Simulation summary

Crystal	Space group	Method	Result
Mo2Si (molybdenum silicide)	P-62m, No. 189	optB86b-vdW	volume of the conventional unit cell (Z = 3) 131.4 Å³
Lu-Co-In compound LuCo4In	F-43m, No. 216	r2SCAN	volume of the conventional unit cell (24 atoms) 344.6 Å³
LiRuO3 (lithium ruthenium oxide)	Pnma, No. 62	r2SCAN+D3(BJ)-ATM	conventional cell volume (Z = 4) 186.5 Å³; volume per atom 9.323 Å³
Li-Au-Sn compound Li2AuSn	F-43m, No. 216	PBE	unit cell volume (Z = 4) 279.5 Å³
NaLiCo2O4 (sodium lithium cobalt oxide)	P2/m, No. 10	MACE-MPA-0 (machine-learned potential)	volume of the unit cell 73.78 Å³; number of atoms in the cell 8
H2CuSO5	P-1	PBE+D3(BJ)	unit cell volume 179.5 Å³; number of formula units Z 2
RbTi2Cl6	C2/m	r2SCAN+U+rVV10	volume of the conventional unit cell (Z = 2) 515.9 Å³; volume per atom 28.66 Å³
Ag3HfBr8 (silver hafnium bromide)	C222, No. 21	r2SCAN+rVV10	unit-cell volume 680.6 Å³; number of atoms in the cell 24
Zn2ZrTiO6	R3	r2SCAN+rVV10	unit cell volume (hexagonal axes) 325.5 Å³; number of formula units Z 3
wolframite-type scandium niobate	P2/c, No. 13	PBE	cell volume V (Z = 2) 142.7 Å³
cubic antiperovskite Mn3ZnC	-	MACE-MPA-0 (machine-learned potential)	cell volume V 57.81 Å³; number of formula units Z 1
ThCr2Si2-type KNi2Se2	-	PET-MAD-S 1.6 (machine-learned potential)	conventional cell volume (Z = 2) 200.4 Å³
Sc3Hf2ZrP6 (scandium hafnium zirconium phosphide)	C2/m, No. 12	PBEsol	cell volume (24 atoms) 426.1 Å³
cobalt monogermanide (CoGe)	Pnma, No. 62	r2SCAN	unit cell volume 104.4 Å³; number of atoms in the cell 8
Ti-Mo-Al compound Ti5Mo4Al	P4/mmm, No. 123	PBEsol	volume of the conventional unit cell (Z = 1) 154.7 Å³
Pb4Sb2S5Te2	R-3m, No. 166	rev-vdW-DF2	unit cell volume (hexagonal axes, Z = 3) 1083 Å³; volume per atom 27.77 Å³